DFT results

Sr$_3$Y$_2$MoO$_9$ (No. 164) was studied in r2SCAN-L, where its directional harmonic mean hole mass ⟨1/m$_h$*⟩⁻¹ equals 1.397 m_0.